First-principles data

| Compound | Symmetry | Method | ΔH_f [eV/atom] |
|---|---|---|---|
| trigonal B6OsReRu | P-3m1 | DFT-r2SCAN | -0.3 |
| MgRh2Sn | Fm-3m | DFT-r2SCAN | -0.7 |
| orthorhombic Fe6Ge6Hf | Immm | DFT-r2SCAN | -0.2 |
| monoclinic difluorobenzene | P21/c | r2SCAN+rVV10 | -0.3 |
| rhombohedral PoRb3Se3Ta | R3m | r2SCAN+rVV10 | -1.2 |
| orthorhombic F6Na3NbO | P212121 | DFT-r2SCAN | -3.2 |